Computed values

[r2SCAN meta-GGA] Y2Ge in P-3m1: density = 4.37 g/cm³, energy above competing phases = 300 meV/atom, cohesive energy = 4.56 eV/atom, states at Fermi level = 0.58 per eV per atom
[r²SCAN+rVV10] amorphous Sb23Ge7Se46Te24 (remark: a learned potential made the glass): density = 5.23 g/cm³
[DFT (PBEsol)] Al4Sn3InLa2 in Amm2: density = 5.881 g/cm³, mean distance to the nearest neighbour = 2.878 Å, lattice constant a = 6.228 Å, lattice constant b = 6.228 Å, lattice constant c = 12.47 Å, mean distance from the Sn site to its 5 nearest neighbours = 2.803 Å
[r2SCAN meta-GGA] Sn4InAg3Ba2 in P-4m2: density = 7.16 g/cm³, energy above competing phases = 0 meV/atom, cohesive energy = 3.26 eV/atom, states at Fermi level = 0.43 per eV per atom